compound, symmetry, method, result
SrRhAl, P6̄2m, DFT-r2SCAN, unit cell volume (Z = 3) 188.0 Å³
FePd₆Au₅, Cmmm, DFT-PBEsol, unit cell volume 368.6 Å³; number of formula units Z 2